DFT results

Compound & Symmetry & Theory & Energy required to release solid Se [eV/atom] & Mass of selenium liberated in step 1 relative to initial sample mass [%] \\
\hline
NaYSe$_{2}$ & C2/m, No. 12 & r2SCAN meta-GGA & 3.97 & 29.3 \\